[r2SCAN] CuAl [Pmma]: vibrational entropy (50 K) = 3.6 J/(mol K), vibrational entropy (100 K) = 15.8 J/(mol K), vibrational entropy (200 K) = 39.4 J/(mol K), vibrational entropy (298 K) = 56.6 J/(mol K), vibrational entropy (600 K) = 89.8 J/(mol K), vibrational entropy (1000 K) = 114.8 J/(mol K)
[r2SCAN] Ga2Ti7O6 [No. 12]: vibrational entropy (50 K) = 9 J/(mol K), vibrational entropy (100 K) = 56 J/(mol K), vibrational entropy (200 K) = 180 J/(mol K), vibrational entropy (298 K) = 288 J/(mol K), vibrational entropy (600 K) = 520 J/(mol K), vibrational entropy (1000 K) = 705 J/(mol K)
[r²SCAN+rVV10] Ba2P7Cl [No. 11]: vibrational entropy (50 K) = 46 J/(mol K), vibrational entropy (100 K) = 118 J/(mol K), vibrational entropy (200 K) = 231 J/(mol K), vibrational entropy (298 K) = 314 J/(mol K), vibrational entropy (600 K) = 476 J/(mol K), vibrational entropy (1000 K) = 601 J/(mol K)
[r2SCAN] GdMoO4Br [No. 2]: vibrational entropy (50 K) = 24.5 J/(mol K), vibrational entropy (100 K) = 67.2 J/(mol K), vibrational entropy (200 K) = 137.9 J/(mol K), vibrational entropy (298 K) = 190.4 J/(mol K), vibrational entropy (600 K) = 296.1 J/(mol K), vibrational entropy (1000 K) = 380.8 J/(mol K)
[r2SCAN] CaF2 [No. 136]: vibrational entropy (50 K) = 6.3 J/(mol K), vibrational entropy (100 K) = 21.9 J/(mol K), vibrational entropy (200 K) = 53.7 J/(mol K), vibrational entropy (298 K) = 78.3 J/(mol K), vibrational entropy (600 K) = 126.9 J/(mol K), vibrational entropy (1000 K) = 164.4 J/(mol K) [lab value: CaF2 (fluorite, Fm-3m): standard entropy = 68.6 J/(mol K) (298.15 K)]
[r2SCAN] DyMoO4F [No. 14]: vibrational entropy (50 K) = 12.6 J/(mol K), vibrational entropy (100 K) = 43.4 J/(mol K), vibrational entropy (200 K) = 104.3 J/(mol K), vibrational entropy (298 K) = 153.3 J/(mol K), vibrational entropy (600 K) = 256.9 J/(mol K), vibrational entropy (1000 K) = 341.6 J/(mol K)
[r2SCAN] Na6Pb3P4S16 [R3m]: vibrational entropy (50 K) = 148 J/(mol K), vibrational entropy (100 K) = 368 J/(mol K), vibrational entropy (200 K) = 713 J/(mol K), vibrational entropy (298 K) = 957 J/(mol K), vibrational entropy (600 K) = 1430 J/(mol K), vibrational entropy (1000 K) = 1792 J/(mol K)
[r2SCAN] Li4Zn(NH2)6 [No. 20]: vibrational entropy (50 K) = 18 J/(mol K), vibrational entropy (100 K) = 62 J/(mol K), vibrational entropy (200 K) = 172 J/(mol K), vibrational entropy (298 K) = 278 J/(mol K), vibrational entropy (600 K) = 529 J/(mol K), vibrational entropy (1000 K) = 750 J/(mol K)
[r²SCAN+rVV10] Al4(P2S6)3 [No. 5]: vibrational entropy (50 K) = 42 J/(mol K), vibrational entropy (100 K) = 165 J/(mol K), vibrational entropy (200 K) = 431 J/(mol K), vibrational entropy (298 K) = 644 J/(mol K), vibrational entropy (600 K) = 1084 J/(mol K), vibrational entropy (1000 K) = 1428 J/(mol K)
[r²SCAN+rVV10] BaB2Se4 [No. 9]: vibrational entropy (50 K) = 38.5 J/(mol K), vibrational entropy (100 K) = 91.0 J/(mol K), vibrational entropy (200 K) = 168.7 J/(mol K), vibrational entropy (298 K) = 223.3 J/(mol K), vibrational entropy (600 K) = 333.2 J/(mol K), vibrational entropy (1000 K) = 418.6 J/(mol K)
[r2SCAN] CuBSe2 [No. 33]: vibrational entropy (50 K) = 9.6 J/(mol K), vibrational entropy (100 K) = 33.6 J/(mol K), vibrational entropy (200 K) = 76.0 J/(mol K), vibrational entropy (298 K) = 108.0 J/(mol K), vibrational entropy (600 K) = 171.6 J/(mol K), vibrational entropy (1000 K) = 221.2 J/(mol K)
[r2SCAN] AgCuF4 [No. 14]: vibrational entropy (50 K) = 16.8 J/(mol K), vibrational entropy (100 K) = 52.8 J/(mol K), vibrational entropy (200 K) = 118.8 J/(mol K), vibrational entropy (298 K) = 168.0 J/(mol K), vibrational entropy (600 K) = 265.2 J/(mol K), vibrational entropy (1000 K) = 340.2 J/(mol K)